Calculated properties

HfThTe<sub>4</sub> (P2/m)
functional: r2SCAN+rVV10
conventional cell volume: 211.5 Å³
number of formula units Z: 1

CoHfGe<sub>2</sub> (P4/nmm)
functional: DFT-r2SCAN
conventional cell volume (Z = 2): 126.2 Å³

CdCaSb<sub>2</sub> (Pnma)
functional: r2SCAN+rVV10
volume of the unit cell (Z = 4): 436.2 Å³
volume per atom: 27.26 Å³

Tl<sub>4</sub>O<sub>4</sub>C (P-3m1)
functional: DFT-r2SCAN
unit cell volume (Z = 1): 217.3 Å³

Al4Se3S (P3m1)
functional: PBE+D3(BJ)
unit cell volume (8 atoms): 190.2 Å³

LiGeI<sub>3</sub> (P3m1)
functional: r2SCAN+D4
volume of the conventional unit cell: 174.3 Å³
number of atoms in the cell: 5
volume per atom: 34.87 Å³

CuBaNaO<sub>3</sub> (Cmcm)
functional: r2SCAN+rVV10
volume of the unit cell: 341.0 Å³
number of atoms in the cell: 24

NbHfCN (R3m)
functional: CHGNet 0.3.0 (machine-learned potential)
conventional cell volume (hexagonal axes, 12 atoms): 139.9 Å³

PdSeIBr (P-1)
functional: r2SCAN+rVV10
volume of the unit cell: 220.6 Å³
number of atoms in the cell: 8

Nb5Mo (P4/mmm)
functional: DFT-r2SCAN
volume of the unit cell (6 atoms): 105.3 Å³

La<sub>5</sub>P<sub>4</sub>Br (I4/m)
functional: r2SCAN+rVV10
volume of the conventional unit cell: 553.4 Å³
number of formula units Z: 2

C15 Rh<sub>2</sub>La (Fd-3m)
functional: DFT-PBE
cell volume V (24 atoms): 457.4 Å³
volume per atom: 19.06 Å³

Tc<sub>2</sub>CaBa<sub>3</sub>O<sub>9</sub> (P-3m1)
functional: DFT-r2SCAN
conventional cell volume: 210.6 Å³
number of atoms in the cell: 15

Ta<sub>8</sub>In<sub>5</sub>N<sub>10</sub> (P4/n)
functional: DFT-r2SCAN
conventional cell volume: 681.3 Å³
number of formula units Z: 2

Hg<sub>3</sub>Pd<sub>7</sub>HfCa (Pm)
functional: MACE-MPA-0 (machine-learned potential)
volume of the unit cell: 234.6 Å³
number of formula units Z: 1

GST (Cm)
functional: DFT-PBEsol
unit cell volume: 538.4 Å³
number of formula units Z: 2

Ru<sub>19</sub>Y<sub>5</sub>P<sub>12</sub> (P-62m)
functional: DFT-r2SCAN
unit cell volume (36 atoms): 532.1 Å³

ordered HgSe<sub>0.5</sub>Te<sub>0.5</sub> (P3m1)
functional: Stillinger-Weber (force field)
unit-cell volume: 123.3 Å³
number of atoms in the cell: 4

TiZr<sub>3</sub>S<sub>8</sub> (R-3m)
functional: PET-OMAD-S (machine-learned potential)
unit cell volume (hexagonal axes): 775.7 Å³
number of formula units Z: 3

tantalum nitride (P6<sub>3</sub>/mmc)
functional: optB86b-vdW
unit-cell volume: 43.19 Å³
number of formula units Z: 2
volume per atom: 10.80 Å³

MnCo2H3 (Pnma, No. 62)
functional: DFT-r2SCAN
unit cell volume (Z = 4): 160.8 Å³

Ba2CeNbN4 (P4/nmm, No. 129)
functional: DFT-r2SCAN
unit cell volume: 303.2 Å³
number of formula units Z: 2

SrLi<sub>2</sub>O<sub>2</sub> (P-3m1)
functional: MACE-MPA-0 (machine-learned potential)
unit cell volume: 61.59 Å³
number of formula units Z: 1

CdCuAgSiSe<sub>4</sub> (I-4)
functional: DFT-HSE06
unit-cell volume: 387.8 Å³
number of formula units Z: 2